Calculated properties

We ran r2SCAN+rVV10 on tetragonal H3 K3 Pd1 (space group P4/mbm) and found that its unit cell volume (Z = 2) is 282.9 Å³. We ran DFT-PBEsol on rhombohedral Cr1 Li1 Se2 (space group R3m) and found that its unit cell volume (hexagonal axes, 12 atoms) is 233.2 Å³. When cubic Cu1 Ge1 Zn1 (space group F-43m) is calculated with r2SCAN+SOC, the unit cell volume (Z = 4) is 186.4 Å³ and the volume per atom is 15.54 Å³. When monoclinic La5 N1 O2 S4 (space group C2/m) is calculated with DFT (r2SCAN), the unit cell volume (Z = 4) is 1063 Å³. When rhombohedral Hg1 Mg4 S2 Se3 (space group R3m) is calculated with PET-OMAD-S (machine-learned potential), the unit cell volume (hexagonal axes) is 755.5 Å³ and the number of formula units Z is 3. When SrY2O4 (space group Fd-3m) is calculated with PET-MAD-S 1.6+D3(BJ) (machine-learned potential), the unit cell volume is 931.1 Å³ and the number of atoms in the cell is 56. When PbSn4Se5 (space group I4/mmm) is calculated with MACE-MPA-0 (machine-learned potential), the unit cell volume is 563.5 Å³ and the number of atoms in the cell is 20. When KMgSb (space group P4/nmm) is calculated with PET-OMat-S (machine-learned potential), the unit cell volume is 195.7 Å³ and the number of atoms in the cell is 6. When Y2ZnSi2 (space group Immm) is calculated with hybrid DFT (HSE06), the unit cell volume is 203.5 Å³ and the number of formula units Z is 2. When tetragonal Ag1 Cs1 K2 O2 (space group I4/mmm) is calculated with HSE12s, the unit cell volume (Z = 2) is 287.5 Å³ and the volume per atom is 23.96 Å³. We ran hybrid DFT (HSE06) on tetragonal Cu2 Ni5 Pd1 (space group I4/mmm) (remark: doubtful) and found that its unit cell volume (Z = 2) is 195.2 Å³. We ran DFT (r2SCAN) on orthorhombic P1 Ti1 V1 (space group Pnma) and found that its unit cell volume is 161.4 Å³ and its number of formula units Z is 4. We ran DFT (r2SCAN) on FePdPt4P (space group P4/mmm) and found that its unit cell volume is 104.1 Å³ and its number of formula units Z is 1. We ran TM on cubic Ag4 Bi1 Sn1 (space group F-43m) and found that its unit cell volume (24 atoms) is 489.2 Å³. We ran r2SCAN+U on AgVCl3 (space group R-3) and found that its unit cell volume (hexagonal axes) is 666.6 Å³, its number of atoms in the cell is 30 and its volume per atom is 22.22 Å³. When CuAu-I GaAlAs2 is calculated with DFT (r2SCAN), the unit cell volume (4 atoms) is 91.30 Å³. We ran vdW-DF-cx on rhombohedral AsI3 (arsenic triiodide) (space group R-3) (remark: it relaxed far from the starting structure) and found that its unit cell volume (hexagonal axes) is 864.0 Å³ and its number of formula units Z is 6. We ran DFT (r2SCAN) on trigonal Al5 B2 N8 Sc1 (space group P3m1) and found that its unit cell volume (16 atoms) is 156.9 Å³. When orthorhombic Au1 Cu3 Li4 (space group Pmm2) is calculated with PET-OMat-S (machine-learned potential), the unit cell volume is 113.7 Å³ and the number of atoms in the cell is 8. When rocksalt tin selenide is calculated with AM05, the unit cell volume (Z = 4) is 211.0 Å³ and the volume per atom is 26.37 Å³. We ran SevenNet-0 (machine-learned potential) on orthorhombic Cu1 Nb2 Ru1 (space group Cmmm) and found that its unit cell volume (Z = 2) is 126.8 Å³ and its volume per atom is 15.85 Å³. When rhombohedral Nd1 Pr1 Sb2 (space group R-3m) is calculated with rev-vdW-DF2, the unit cell volume (hexagonal axes) is 388.7 Å³ and the number of atoms in the cell is 12. When tetragonal Ge2 Mn1 Nd1 Rh1 (space group I-4m2) is calculated with DFT (r2SCAN), the unit cell volume is 182.9 Å³ and the number of atoms in the cell is 10. When orthorhombic Al1 As4 Ga2 In1 (space group Pmm2) is calculated with DFT (r2SCAN), the unit cell volume (8 atoms) is 193.0 Å³.